Calculated properties

DFT (r2SCAN) predicts that triclinic Ca<sub>4</sub>Ti<sub>4</sub>GeSi<sub>3</sub>O<sub>20</sub> (P1, #1) has an E<sub>hull</sub> of 1 meV/atom, a cohesion energy of 6.39 eV per atom and a ρ of 3.69 g cm⁻³. DFT (r2SCAN) gives CrSn3(PO4)6 (R3) an E<sub>hull</sub> of 68 meV/atom, a cohesion energy of 5.10 eV per atom, a ρ of 3.58 g cm⁻³ and a ΔE<sub>f</sub> with SOC of -2.102 eV per atom. r2SCAN+rVV10 gives rhombohedral MgWO<sub>3</sub>(TeO<sub>3</sub>) (R3, #146) an E<sub>hull</sub> of 114 meV/atom, a cohesion energy of 5.37 eV per atom, a ρ of 5.76 g cm⁻³ and a ΔE<sub>f</sub> with SOC of -2.044 eV per atom. r2SCAN+rVV10 gives monoclinic Hg<sub>2</sub>SnCl<sub>6</sub> (C2/c, #15) an E<sub>hull</sub> of 58 meV/atom, a cohesion energy of 2.35 eV per atom, a ρ of 4.65 g cm⁻³ and a ΔE<sub>f</sub> with SOC of -0.923 eV per atom. r2SCAN+U predicts that orthorhombic AgCuNi<sub>2</sub>F<sub>8</sub> (Cmmm, #65) has an E<sub>hull</sub> of 50 meV/atom and a ρ of 5.06 g cm⁻³. DFT (r2SCAN) predicts that tetragonal Li<sub>6</sub>CuF<sub>8</sub> (I4/mmm, #139) has an E<sub>hull</sub> of 43 meV/atom, a cohesion energy of 4.22 eV per atom and a ρ of 3.16 g cm⁻³. r2SCAN+U+rVV10 predicts that monoclinic Rb<sub>3</sub>NaV<sub>2</sub>Cl<sub>9</sub> (C2/m, #12) has an E<sub>hull</sub> of 27 meV/atom and a ρ of 3.07 g cm⁻³. r2SCAN+U gives monoclinic SnV<sub>3</sub>O<sub>9</sub> (Cc, #9) an E<sub>hull</sub> of 38 meV/atom, a ρ of 3.28 g cm⁻³ and a ΔE<sub>f</sub> with SOC of -2.220 eV per atom. r2SCAN+rVV10 gives cubic Ba<sub>2</sub>AgAs (Fm-3m, #225) an E<sub>hull</sub> of 79 meV/atom, a cohesion energy of 3.54 eV per atom and a ρ of 6.00 g cm⁻³. r2SCAN+rVV10 predicts that monoclinic ZnGaAlTe<sub>2</sub>Se<sub>2</sub> (C2, #5) has an E<sub>hull</sub> of 49 meV/atom, a cohesion energy of 3.36 eV per atom, a ρ of 5.04 g cm⁻³ and a ΔE<sub>f</sub> with SOC of -0.657 eV per atom. DFT (r2SCAN) predicts that monoclinic TlIn(CO<sub>3</sub>)<sub>2</sub> (C2/c, #15) has an E<sub>hull</sub> of 0.0 meV/atom, a cohesion energy of 5.17 eV per atom, a ρ of 5.46 g cm⁻³ and a ΔE<sub>f</sub> with SOC of -1.474 eV per atom. r2SCAN+U gives orthorhombic Cs<sub>2</sub>LiMnO<sub>4</sub> (Cmc2<sub>1</sub>, #36) an E<sub>hull</sub> of 0.0 meV/atom and a ρ of 4.39 g cm⁻³. r2SCAN+U predicts that triclinic LaCuFeO<sub>4</sub>(O<sub>2</sub>) (P1, #1) has an E<sub>hull</sub> of 159 meV/atom and a ρ of 4.72 g cm⁻³. r2SCAN+rVV10 gives triclinic CuC<sub>6</sub>O<sub>6</sub>S<sub>2</sub>F<sub>4</sub>·6H<sub>2</sub>O (P-1, #2) an E<sub>hull</sub> of 205 meV/atom, a cohesion energy of 4.30 eV per atom and a ρ of 2.20 g cm⁻³. r2SCAN+rVV10 predicts that CaGa2Cl8 (C2/m) has an E<sub>hull</sub> of 20 meV/atom, a cohesion energy of 3.48 eV per atom and a ρ of 2.52 g cm⁻³. r2SCAN+rVV10 predicts that triclinic C<sub>14</sub>H<sub>16</sub>N<sub>10</sub>O<sub>8</sub>S<sub>2</sub> (P-1, #2) has an E<sub>hull</sub> of 431 meV/atom, a cohesion energy of 4.57 eV per atom and a ρ of 1.65 g cm⁻³. r2SCAN+rVV10 predicts that monoclinic Pb<sub>3</sub>Sn<sub>2</sub>GeTe<sub>6</sub> (C2/m, #12) has an E<sub>hull</sub> of 25 meV/atom, a cohesion energy of 3.27 eV per atom, a ρ of 7.34 g cm⁻³ and a ΔE<sub>f</sub> with SOC of -0.278 eV per atom. DFT (r2SCAN) gives orthorhombic CoInUS<sub>3</sub> (Cmcm, #63) an E<sub>hull</sub> of 88 meV/atom, a cohesion energy of 4.64 eV per atom, a ρ of 5.95 g cm⁻³ and a ΔE<sub>f</sub> with SOC of -1.069 eV per atom. r2SCAN+rVV10 predicts that monoclinic Tl<sub>2</sub>LaYSe<sub>4</sub> (P2/m, #10) has an E<sub>hull</sub> of 9 meV/atom, a cohesion energy of 4.63 eV per atom, a ρ of 6.56 g cm⁻³ and a ΔE<sub>f</sub> with SOC of -1.580 eV per atom. DFT (r2SCAN) predicts that orthorhombic TlCdHfF<sub>7</sub> (Cmcm, #63) has an E<sub>hull</sub> of 0.0 meV/atom, a cohesion energy of 4.78 eV per atom, a ρ of 6.53 g cm⁻³ and a ΔE<sub>f</sub> with SOC of -3.187 eV per atom. r2SCAN+rVV10 predicts that rhombohedral Rb<sub>2</sub>PbP<sub>2</sub>S<sub>6</sub> (R-3m, #166) has an E<sub>hull</sub> of 73 meV/atom, a cohesion energy of 3.55 eV per atom, a ρ of 3.41 g cm⁻³ and a ΔE<sub>f</sub> with SOC of -0.771 eV per atom. r2SCAN+U gives monoclinic Cu<sub>3</sub>Mo<sub>2</sub>O<sub>8</sub>(OH)<sub>2</sub> (P2<sub>1</sub>/c, #14) an E<sub>hull</sub> of 0.0 meV/atom and a ρ of 4.31 g cm⁻³. Experimentally, it has a density of 4.26 g/cm³ (lindgrenite). r2SCAN+rVV10 predicts that Tl5ScS4 (C2/m) has an E<sub>hull</sub> of 30 meV/atom, a cohesion energy of 3.70 eV per atom, a ρ of 7.34 g cm⁻³ and a ΔE<sub>f</sub> with SOC of -0.812 eV per atom. r2SCAN+U+rVV10 gives triclinic HgTiCl<sub>3</sub> (P-1, #2) an E<sub>hull</sub> of 85 meV/atom, a ρ of 4.09 g cm⁻³ and a ΔE<sub>f</sub> with SOC of -1.416 eV per atom.